When BaRuZnGa2 (space group P4/mmm) is calculated with r²SCAN, the real part of the dielectric function at 633 nm is 14 and the Im(ε) at 633 nm is 11.
When orthorhombic La3Ni2Pt2Ge4 (space group Immm, no. 71) is calculated with r²SCAN, the real part of the dielectric function at 633 nm is 1.9 and the Im(ε) at 633 nm is 11.
We ran r²SCAN on monoclinic Sc4Sb2AsTe (space group P2/m, no. 10) and found that its real part of the dielectric function at 633 nm is 8.1 and its Im(ε) at 633 nm is 11.
We ran r²SCAN on NbCo9Al2 (space group P4/mmm) and found that its real part of the dielectric function at 633 nm is 0.27 and its Im(ε) at 633 nm is 27.
We ran r²SCAN on hexagonal Ni6PtSb (space group P-6m2, no. 187) and found that its real part of the dielectric function at 633 nm is -9.8 and its Im(ε) at 633 nm is 22.
When orthorhombic Y3Ga3Ge2 (space group Cmcm, no. 63) is calculated with r²SCAN, the real part of the dielectric function at 633 nm is 4.9 and the Im(ε) at 633 nm is 21.
When antiperovskite Ti3AlC is calculated with r²SCAN, the real part of the dielectric function at 633 nm is 19 and the Im(ε) at 633 nm is 19.
When rhombohedral Y4Ag3Ga (space group R-3m, no. 166) is calculated with r²SCAN, the real part of the dielectric function at 633 nm is -0.77 and the Im(ε) at 633 nm is 11.
We ran r²SCAN on tetragonal Pd9ZnIn2 (space group P4/mmm, no. 123) and found that its real part of the dielectric function at 633 nm is -11 and its Im(ε) at 633 nm is 27.
When antiperovskite Y3TlC (space group Pm-3m) is calculated with r²SCAN, the real part of the dielectric function at 633 nm is 6.9 and the Im(ε) at 633 nm is 17.
We ran r²SCAN on tetragonal Pd2PtAgAu4 (space group P4/mmm, no. 123) and found that its real part of the dielectric function at 633 nm is -8.7 and its Im(ε) at 633 nm is 15.
We ran r²SCAN on tetragonal FePdAu2 (space group P4/mmm, no. 123) and found that its real part of the dielectric function at 633 nm is -6.4 and its Im(ε) at 633 nm is 19.
We ran r²SCAN on rhombohedral Ba2Mg2Al15 (space group R-3m, no. 166) and found that its real part of the dielectric function at 633 nm is -25 and its Im(ε) at 633 nm is 29.
When Y2ScRu5B2 (space group P4/mbm) is calculated with r²SCAN, the real part of the dielectric function at 633 nm is -3.2 and the Im(ε) at 633 nm is 12.
When tetragonal Ba2Ag3InGe4 (space group P-4m2, no. 115) is calculated with r²SCAN, the real part of the dielectric function at 633 nm is 4.1 and the Im(ε) at 633 nm is 14.
We ran r²SCAN on monoclinic Pd6Cu2Sb (space group C2/m, no. 12) and found that its real part of the dielectric function at 633 nm is -9.9 and its Im(ε) at 633 nm is 16.
We ran r²SCAN on MgPd14Sn (space group P4/mmm) and found that its real part of the dielectric function at 633 nm is -13 and its Im(ε) at 633 nm is 19.
We ran r²SCAN on TaNi7As2 (space group I4/mmm) and found that its real part of the dielectric function at 633 nm is -5.2 and its Im(ε) at 633 nm is 26.
We ran r²SCAN on orthorhombic CaYGa3 (space group Cmcm, no. 63) and found that its real part of the dielectric function at 633 nm is 0.07 and its Im(ε) at 633 nm is 18.
When tetragonal Sr2MgAu3Sn4 (space group P-4m2, no. 115) is calculated with r²SCAN, the real part of the dielectric function at 633 nm is 2.5 and the Im(ε) at 633 nm is 15.
We ran r²SCAN on tetragonal FeRhPdPt (space group I-4m2, no. 119) and found that its real part of the dielectric function at 633 nm is -11 and its Im(ε) at 633 nm is 36.
When trigonal Li2ZrAs2 (space group P-3m1, no. 164) is calculated with r²SCAN, the real part of the dielectric function at 633 nm is 2.7 and the Im(ε) at 633 nm is 18.
We ran r2SCAN+rVV10 on monoclinic Cu2ScTe3 (space group P2_1/m, no. 11) and found that its real part of the dielectric function at 633 nm is 8.6 and its Im(ε) at 633 nm is 3.2.